First-principles data

| Compound | Space group | Functional | Remark | Magnetic moment [μB/formula unit] |
|---|---|---|---|---|
| La6O8(O2) | P-31m | r2SCAN meta-GGA | - | 0.00 |
| NaTi2Cr6O13 | No. 148 | r2SCAN meta-GGA | another spin order may be lower | 18.99 |
| MgNi14Cu | No. 38 | r2SCAN meta-GGA | - | 8.95 |
| NaAg3Sc4S8 | No. 166 | HSEsol | - | 0.00 |